Calculated properties

## Sr2Ir3ZnGe4 [P-4m2, #115]
r²SCAN results
absorption cross section per unit volume of a small sphere in water from 400 to 700 nm: 26 μm²/μm³
absorption cross section per unit volume of a small sphere in water from 700 to 1350 nm: 4.8 μm²/μm³

## Nb2Ni9Zn [P4/mmm, #123]
r²SCAN results
absorption cross section per unit volume of a small sphere in water from 400 to 700 nm: 8.4 μm²/μm³
absorption cross section per unit volume of a small sphere in water from 700 to 1350 nm: 2.3 μm²/μm³